DFT results

Crystal & Space group & Functional & Sb–neighbour distance averaged over the 3 closest atoms [angstrom] & As–neighbour distance averaged over the 3 closest atoms [angstrom] \\
\hline
As1 Pd2 Sb1 Sr2 & C2/m, #12 & DFT (r2SCAN) & 2.619 & 2.468 \\